| Compound | Space group | Theory | States at the Fermi level [per eV per atom] |
|---|---|---|---|
| Nb₂HfSe₆ | C2/m | r²SCAN+rVV10 | 0.30 |
| In₄ScY₅ | P4/mmm | r2SCAN meta-GGA | 0.50 |
| LaIn8 | I4/mmm | r2SCAN meta-GGA | 0.54 |
| Ga₈Rh₃La₃ | C2/m | r2SCAN meta-GGA | 0.33 |
| Sn₄Ni₂Ca₃ | C2/m | r2SCAN meta-GGA | 0.48 |
| AgPt₂RhSc₄ | R3̄m | r2SCAN meta-GGA | 0.49 |
| Al₂Ce₃I₂ | C2/m | r²SCAN+rVV10 | 0.55 |
| AlCuYb | P6̄2m | r2SCAN meta-GGA | 0.98 |
| Zr₂HfScO | P4/mmm | r2SCAN meta-GGA | 0.96 |
| BaLa4S5 | C2/m | r²SCAN+rVV10 | 0.49 |
| K₂TeCl₅ | Cmcm | r²SCAN+rVV10 | 0.075 |
| Sn₂AlLa₂ | Immm | r2SCAN meta-GGA | 0.39 |
| Ga₂In₄Sr₃ | C2/m | r2SCAN meta-GGA | 0.33 |
| Pt₆NiW | I4/mmm | r2SCAN meta-GGA | 0.67 |
| Ca₂C₂At | C2/c | r2SCAN meta-GGA | 0.55 |
| Y₄Si₂C | C2/m | r2SCAN meta-GGA | 0.35 |